First-principles data

crystal & space group & case & theory & remark & result \\
\hline
lithium zinc germanate (Li$_{2}$ZnGeO$_{4}$) & Pc & - & r²SCAN & - & atomic volume 10.8 A^3/atom \\
Zn$_{2}$I$_{3}$Br & Pmm2 & - & r2SCAN+rVV10 & - & closest Zn–Br contact distance 2.46 angstrom; closest Zn–I contact distance 2.60 angstrom \\
SrCuZn$_{3}$ & Cmcm & - & r²SCAN & metallic, and in good metals electrons carry most of the heat & B/G ratio 3.16; compressional wave velocity 3.76 km s⁻¹; transverse wave speed c$_{T}$ 1.78 km s⁻¹; mean sound velocity v$_{m}$ 2.00 km s⁻¹; Θ$_{D}$ 221 K; minimum lattice thermal conductivity κ$_{min}$ 0.56 W/m-K \\
V$_{5}$Fe$_{4}$Co & P4/mmm & - & r²SCAN & - & electric field gradient V$_{zz}$ at Co 0.13 ×10²¹ V/m²; EFG asymmetry parameter η at the Co site 0.00; Co quadrupolar coupling magnitude 1.35 MHz; highest nuclear quadrupole resonance frequency of cobalt 0.289 MHz \\
La$_{5}$YSc$_{4}$Al$_{5}$SiO$_{23}$N & P1 & - & HSE06 & - & atomic volume 12.6 A^3/atom \\
hexagonal terbium indate & P6$_{3}$cm & - & BEEF-vdW & 4f levels left out & computed band gap E$_{g}$ 2.06 eV \\
NiBi2O6 & P42/mnm & (001) surface, 4.9 Å film & PBEsol+DMFT & - & largest local d moment surviving at long times in the paramagnet 0.134 μ_B; maximum equal-time d-shell moment 1.202 μ_B; quasiparticle mass renormalisation 1.072 \\
SnTeI$_{6}$ & C2/m & - & r2SCAN+rVV10 & - & Sn 5s projected DOS at the Fermi level (states/eV per Sn atom) 0.052; Sn 5p projected DOS at the Fermi level (states/eV per Sn atom) 0.012; Te 5s projected DOS at the Fermi level (states/eV per Te atom) 0.003; Te 5p projected DOS at the Fermi level (states/eV per Te atom) 0.060; I 5p projected DOS at the Fermi level (states/eV per I atom) 0.032 \\
Ba$_{4}$ScU$_{3}$O$_{12}$ & C2/m & - & r2SCAN+U & - & net spin magnetic moment including spin–orbit interaction 4.72 μB per formula unit \\
MnPt4Zn3 & I4/mmm & - & r²SCAN & - & d(log moment)/d(log volume) 0.29; modulus of hydrostatic compression 190 GPa \\
Bi$_{2}$NiHfO$_{6}$ & Pc & - & HSE06+D3 & - & computed smallest valence-to-conduction band separation at the same k-point 3.96 eV; density 9.58 g/cc \\
Hf$_{8}$NiIr$_{3}$ & C222 & - & r²SCAN & - & bare plasma frequency ω$_{pl}$ 2.47 eV; root-mean-square Fermi velocity 2.16 ×10⁵ m/s; ρλ 20.1 ×10⁻¹⁶ Ω m²; minimum plasma frequency 2.44 eV; max. plasma freq. 2.53 eV; figure of merit ρλ along the optimal transport axis 18.4 ×10⁻¹⁶ Ω m² \\